Calculated properties

formula & symmetry & functional & states at the Fermi level [per eV per atom] \\
\hline
hexagonal Bi1 Rh2 Sn1 & #187 & r²SCAN & 0.45 \\
orthorhombic Ba3 Ga2 Sn2 & #71 & r²SCAN & 0.32 \\
tetragonal Au2 Hf1 Zn1 & #123 & r²SCAN & 0.43 \\
hexagonal In1 Pb3 Zr5 & #193 & r²SCAN & 0.58 \\
orthorhombic Ca1 Ce2 Pb3 Pt2 Rh1 & #38 & r²SCAN & 0.83 \\
Pd2GeAs & Pmc21 & r²SCAN & 0.43 \\
tetragonal Ag2 Si2 Sr1 & #139 & r²SCAN & 0.28 \\
tetragonal Fe1 Hf2 Rh1 & #123 & r²SCAN & 0.52 \\
HfZrCu & Cmcm & r²SCAN & 0.49 \\
TiTa3Nb4 & P4/mmm & r²SCAN & 1.47 \\
tetragonal La2 Lu1 Si2 & #127 & r²SCAN & 0.72 \\
hexagonal Al3 Co1 Nb2 & #194 & r²SCAN & 0.63 \\
PtAg6Au12 & R-3 & r²SCAN & 0.29 \\
orthorhombic Co2 Ni1 Si2 & #51 & r²SCAN & 0.43 \\
orthorhombic Co3 Cu1 S8 Sn2 & #44 & r²SCAN & 0.12 \\
orthorhombic Cr1 Ir1 Pt1 V1 & #47 & r²SCAN & 0.76 \\
YCo2GeC & Cmcm & r²SCAN & 0.32 \\
CsCl-type silver fluoride & - & r²SCAN & 0.018 \\
monoclinic Ca5 Rh2 & #15 & r²SCAN & 0.49 \\
BaYNi2P2 & P-3m1 & r²SCAN & 0.32 \\
12L-perovskite Ba$_4$CeIr$_3$O$_{12}$ & - & r²SCAN & 0.33 \\
Pt2Bi3Te & P-3m1 & r2SCAN+rVV10 & 0.43 \\
orthorhombic La1 Rh2 Y1 & #38 & r²SCAN & 0.26 \\
rhombohedral Cu2 Mg1 Zn2 & #166 & r²SCAN & 0.21 \\
YbSeO4 & Cmcm & r²SCAN & 0.50 \\
tetragonal As1 Ge2 Zr5 & #140 & r²SCAN & 0.69 \\
monoclinic Pu1 S3 Th2 & #12 & r²SCAN & 0.67 \\
orthorhombic Ag5 Ca1 Zn7 & #44 & r²SCAN & 0.33 \\
CaRu2SiC & Cmcm & r²SCAN & 0.66 \\
orthorhombic Ga2 In3 Sr3 & #63 & r²SCAN & 0.25 \\
cubic Co1 Hf1 Mn1 Nb1 & #216 & r²SCAN & 0.46 \\
trigonal ordered ZrCu$_2$Ga$_{0.5}$Al$_{0.5}$ & #164 & r²SCAN & 0.38 \\